DFT results

CdZn2S3 in P3m1; DFT (LDA); unit cell volume (6 atoms): 122.8 Å³
Zn2SSe in P-4m2; Stillinger-Weber (force field); cell volume V: 85.91 Å³; number of formula units Z: 1; volume per atom: 21.48 Å³
Sr3Mg3CuHg2 in P-62m; DFT (r2SCAN); unit-cell volume: 253.7 Å³; number of atoms in the cell: 9
LiScSn in P63/mmc; DFT (PBE); volume of the conventional unit cell (Z = 2): 121.7 Å³; volume per atom: 20.29 Å³